Compound; Method; Remark; Result
KNdS₂(101̄4) (R3̄m) on an As₂Se₃(010) (P2₁/c) substrate; r²SCAN+rVV10; -; "separation work 0.40 J/m^2; shortest nearest-neighbour distance across the interface 3.11 Å; interface dipole potential -0.55 eV"
La₂O₃(110) (Ia3̄) on a CdS(110) (F4̄3m) substrate; r²SCAN+rVV10; -; "separation work 1.16 J/m^2; shortest nearest-neighbour distance across the interface 2.17 Å; interface dipole potential -2.46 eV"
Pd₂B(110) (Pnnm) on a BaSe₃(100) (P4̄2₁m) substrate; r²SCAN+rVV10; this method failed a lab check: work of separation; separation work 1.52 J/m^2
MoO₃(100) (Pnma) on a Na₂PtO₂(001) (Immm) substrate; r²SCAN+rVV10; -; "separation work 0.95 J/m^2; shortest nearest-neighbour distance across the interface 2.23 Å; interface dipole potential 3.74 eV"
Ti₂GaN(0001) (P6₃/mmc) on a VP(101̄0) (P6₃/mmc) substrate; r²SCAN+rVV10; -; "separation work 3.88 J/m^2; shortest nearest-neighbour distance across the interface 2.27 Å; work function difference (Ti₂GaN minus VP) -0.01 eV"
LaH₂(110) (Fm3̄m) on an AlP(110) (F4̄3m) substrate; r²SCAN+rVV10; this method failed a lab check: work of separation; separation work 1.77 J/m^2
GdNbO₄(010) (C2/c) on a ZrMo₂O₈(111̄) (C2/c) substrate; r²SCAN+rVV10; -; "separation work 1.63 J/m^2; shortest nearest-neighbour distance across the interface 2.13 Å; interface dipole potential -0.452 eV"
MgCl₂(0001) (P3̄m1) on a ZnTe(110) (F4̄3m) substrate; r²SCAN+rVV10; -; "separation work 0.137 J/m^2; shortest nearest-neighbour distance across the interface 3.65 Å; interface dipole potential -0.0473 eV"
YPtSb(110) (F4̄3m) on a CuAlSe₂(110) (I4̄2d) substrate; r²SCAN+rVV10; -; "separation work 1.01 J/m^2; shortest nearest-neighbour distance across the interface 2.39 Å; interface dipole potential -0.889 eV"
LaYO₃(100) (Pnma) on a CuBr(100) (F4̄3m) substrate; r²SCAN+rVV10; -; "separation work 0.729 J/m^2; shortest nearest-neighbour distance across the interface 1.84 Å; interface dipole potential -1.44 eV"
NaI(110) (Fm3̄m) on a RuTe₂(110) (Pa3̄) substrate, coincidence cell 2; r²SCAN+rVV10; -; "separation work 0.530 J/m^2; shortest nearest-neighbour distance across the interface 2.80 Å; interface dipole potential -0.853 eV"
CuSe₂(101) (Pnnm) on a PtGeSe(010) (Pca2₁) substrate; r²SCAN+rVV10; this method failed a lab check: work of separation; separation work 0.73 J/m^2
SrGeO₃(101̄) (C2/c) on a Bi₂GeTe₄(0001) (R3̄m) substrate; r²SCAN+rVV10; -; "separation work 0.280 J/m^2; shortest nearest-neighbour distance across the interface 3.03 Å; interface dipole potential 0.0642 eV"
SnO₂(100) (P4₂/mnm) on a Si₃Ge(110) (P4̄m2) [diamond structure (100)] substrate; r²SCAN+rVV10; -; "separation work 2.35 J/m^2; shortest nearest-neighbour distance across the interface 1.62 Å; interface dipole potential 1.04 eV"
Pm-3m PdCu3(100) on Fm-3m Cu(100), fit 2; r²SCAN+rVV10; -; "separation work 4.17 J/m^2; shortest nearest-neighbour distance across the interface 2.51 Å; work function difference (PdCu₃ minus Cu) 0.132 eV"
Ta₂C(0001) (P3̄m1) on a Ho(0001) (P6₃/mmc) substrate; r²SCAN+rVV10; -; "separation work 3.52 J/m^2; shortest nearest-neighbour distance across the interface 3.00 Å; work function difference (Ta₂C minus Ho) 1.68 eV"
NiAs(101̄0) (P6₃/mmc) on an InI(010) (Cmcm) substrate; r²SCAN+rVV10; this method failed a lab check: work of separation; separation work 0.436 J/m^2
CuAl₂(101) (I4/mcm) on a TaS₂(0001) (P6₃/mmc) substrate; r²SCAN+rVV10; -; "separation work 1.37 J/m^2; shortest nearest-neighbour distance across the interface 2.27 Å; work function difference (CuAl₂ minus TaS₂) -1.44 eV"
Ti₂AlN(0001) (P6₃/mmc) on a NbGa₃(001) (I4/mmm) substrate; r²SCAN+rVV10; -; "separation work 4.62 J/m^2; shortest nearest-neighbour distance across the interface 2.63 Å; work function difference (Ti₂AlN minus NbGa₃) 0.22 eV"
Mg₂Ge(110) (Fm3̄m) on a GeS(001) (Pnma) substrate; r²SCAN+rVV10; -; "separation work 0.662 J/m^2; shortest nearest-neighbour distance across the interface 2.38 Å; interface dipole potential 0.219 eV"
Ama2 Sr2GeSe4(010) on Pca21 ZrO2(110); r²SCAN+rVV10; -; "separation work 1.11 J/m^2; shortest nearest-neighbour distance across the interface 2.37 Å; interface dipole potential 0.0421 eV"
NaF(100) (Fm3̄m) on an AgScO₂(011̄2) (R3̄m) substrate; r²SCAN+rVV10; -; "separation work 0.899 J/m^2; shortest nearest-neighbour distance across the interface 2.20 Å; interface dipole potential -1.85 eV"
Ga(100) (Cmce) on a PbSe(111) (Fm3̄m) substrate; r²SCAN+rVV10; this method failed a lab check: work of separation; separation work 0.56 J/m^2
La(100) (Fm3̄m) on a CaSe(100) (Fm3̄m) substrate; r²SCAN+rVV10; this method failed a lab check: work of separation; separation work 0.74 J/m^2